r2SCAN meta-GGA gives Hf3NbAl2 (P-3m1) a density of 9.91 g/cm³.